DFT results

Crystal & Symmetry & Theory & Unit cell volume [Å³] & Number of atoms in the cell & Volume per atom [Å³] \\
\hline
NbSiAs & P4/nmm, #129 & BLYP & 104.4 & 6 & 17.40 \\